Calculated properties

GGA-PBEsol gives MoCrB3 [C2/m, no. 12] (superlattice with a 2 + 2 repeat) a formation energy per atom of -0.44 eV per atom.
r²SCAN predicts that TaZr5Si4 [P4/m, no. 83] has a R(450 nm) of 45 %, a R(550 nm) of 48 %, a R(633 nm) of 51 % and a R(650 nm) of 51 %.
r2SCAN with spin–orbit coupling gives Al2W3V3 [R32, no. 155] a μ₀M_spin of 0.08 T.
r2SCAN+rVV10 gives manganese tetrathiomolybdate [Cmm2, no. 35] an electron m* (∥ c) of 0.96 m_0, an electron effective mass along the a axis of 1.0 m_0 and an electron effective mass along b of 1.6 m_0.
r²SCAN gives ZnPtSr2 [P4/mmm, no. 123] (remark: doubtful) a mean Fermi speed of 5.759 10⁵ m/s.
r²SCAN predicts that lutetium dodecaboride [Fm-3m, no. 225] has a volume of 7.9 Å³/atom.
HSE06+D3(BJ) gives C6H10N22O4 [P-1, no. 2] a lowest q = 0 optical phonon frequency ν_opt (minus sign if imaginary) of 43.08 cm-1.
r²SCAN gives Ga6CrAm2 [Fm-3m, no. 225] a plasma frequency of 2.54 eV, a root-mean-square Fermi velocity of 3.48 ×10⁵ m/s, a ρ0 × λ of 29.5 ×10⁻¹⁶ Ω m² and a charge-current spin polarization Pj of -33 %.
r2SCAN+U predicts that WMn2Sr3O9 [P-3m1, no. 164] has a number of electrons in occupied 3d states per Mn atom of 4.9, a DOS-weighted average of E − EF over occupied Mn 3d states of -4.10 eV, a number of electrons in occupied 5d states per W atom of 3.0, a DOS-weighted average of E − EF over occupied W 5d states of -6.39 eV, a number of electrons in occupied 2p states per O atom of 5.1 and a DOS-weighted average of E − EF over occupied O 2p states of -4.08 eV.
r²SCAN gives BiPd3 [I4/mmm, no. 139] a worst-axis ρ0λ of 18.4 ×10⁻¹⁶ Ω m².
r²SCAN predicts that Ni2MgLa2 [P4/mbm, no. 127] has a resistivity ρ at 300 K of 68.0 micro-ohm cm.
r²SCAN predicts that Sc4PdPtCu2 [R-3m] has a Pd-site Vzz of -0.30 ×10²¹ V/m², a (Vxx − Vyy)/Vzz at the Pd site of 0.00, a Pd NQCC (absolute value) of 4.83 MHz, a max. NQR freq. (Pd) of 1.45 MHz, a Cu-site Vzz of -0.07 ×10²¹ V/m² and a (Vxx − Vyy)/Vzz at the Cu site of 0.00.